Computed values

trigonal lutetium(III) fluoride (LuF3) (P-3m1) was studied in r²SCAN, where its conventional cell volume equals 55.24 Å³, its number of atoms in the cell equals 4 and its volume per atom equals 13.81 Å³.
monoclinic MnCoNiGe (P21/m) was studied in r²SCAN, where its conventional cell volume (8 atoms) equals 96.48 Å³.
Within MACE-MPA-0 (machine-learned potential), tetragonal ordered InP0.4As0.6 (I-4m2) is found to have a conventional cell volume (20 atoms) of 568.1 Å³ and a volume per atom of 28.41 Å³.
Within SevenNet-0 (machine-learned potential), Mg4Se3Te (P3m1) is found to have a conventional cell volume of 229.5 Å³, a number of formula units Z of 1 and a volume per atom of 28.68 Å³.
cubic NbRuRhGa (F-43m) was studied in GGA-PBEsol, where its conventional cell volume (Z = 4) equals 232.3 Å³.
trigonal V6PdSn (P3) was studied in r²SCAN, where its conventional cell volume (Z = 3) equals 343.7 Å³ and its volume per atom equals 14.32 Å³.
MoW3 (Fm-3m) was studied in GGA-PBEsol, where its conventional cell volume equals 249.6 Å³, its number of formula units Z equals 4 and its volume per atom equals 15.60 Å³.
BaPd(NO2)4·H2O (P21/c) was studied in r²SCAN, where its conventional cell volume (Z = 4) equals 879.2 Å³ and its volume per atom equals 12.93 Å³.
trigonal Cd3HgZn2Te6 (P3m1) was studied in HSE06, where its conventional cell volume equals 398.5 Å³ and its number of formula units Z equals 1.
tetragonal Fe2RhP (I-4) was studied in r²SCAN, where its conventional cell volume (32 atoms) equals 388.5 Å³.
orthorhombic Na2MgCl4 (Pbam) was studied in r2SCAN+rVV10, where its conventional cell volume equals 303.9 Å³ and its number of atoms in the cell equals 14.
Within r²SCAN, monoclinic Li6Nd8Ti16O47 (Pm) is found to have a conventional cell volume (Z = 1) of 900.9 Å³.
Within r²SCAN, tetragonal Ti3WO (P4/mmm) is found to have a conventional cell volume of 69.35 Å³ and a number of atoms in the cell of 5.
tetragonal TaNbRe (I4mm) was studied in GGA-PBEsol, where its conventional cell volume (Z = 2) equals 98.70 Å³ and its volume per atom equals 16.45 Å³.
Within r²SCAN, LiLaAu2O5 (P1) is found to have a conventional cell volume (Z = 1) of 122.7 Å³.
monoclinic Fe7Ge (C2/m) was studied in r2SCAN+rVV10, where its conventional cell volume (Z = 2) equals 188.5 Å³.
Within HSE06, tetragonal SrZnGaGe2 (I-4m2) is found to have a conventional cell volume of 215.5 Å³ and a number of atoms in the cell of 10.
Within GFN1-xTB (tight binding), trigonal Al2PAs (P3m1) is found to have a conventional cell volume of 257.6 Å³ and a number of formula units Z of 3.
Within r2SCAN+rVV10, rhombohedral GaAl3Sb4 (R3m) is found to have a conventional cell volume (hexagonal axes) of 696.2 Å³ and a number of formula units Z of 3.
Within r²SCAN, tetragonal Gd4AsSe3 (I4/mmm) is found to have a conventional cell volume (16 atoms) of 398.6 Å³.
monoclinic Ge5C3 (Cm) was studied in GFN1-xTB (tight binding), where its conventional cell volume equals 247.5 Å³ and its number of atoms in the cell equals 16.
monoclinic BaPd2O4 (P21/m) was studied in GGA-PBEsol, where its conventional cell volume (14 atoms) equals 197.3 Å³.
cubic Fe3CoN (Pm-3m) was studied in r²SCAN, where its conventional cell volume (Z = 1) equals 53.60 Å³ and its volume per atom equals 10.72 Å³.
Within GGA-PBEsol, NbTiN2 (Pmc21) is found to have a conventional cell volume (Z = 2) of 80.70 Å³.